{"compound": "PdMg11Sr", "space_group": "C2/m", "method": "DFT (r2SCAN)", "cell volume per atom [Å^3/atom]": 23}
{"compound": "AgLa2LiO2Te2", "space_group": "P-4m2", "method": "MACE-MPA-0 (machine-learned potential)", "cell volume per atom [Å^3/atom]": 22}
{"compound": "NbMn2Te3", "space_group": "P2_1/m", "method": "r²SCAN+rVV10", "cell volume per atom [Å^3/atom]": 27}
{"compound": "C15H9Br3N2O4S", "space_group": "P-1", "method": "r²SCAN+rVV10", "cell volume per atom [Å^3/atom]": 12}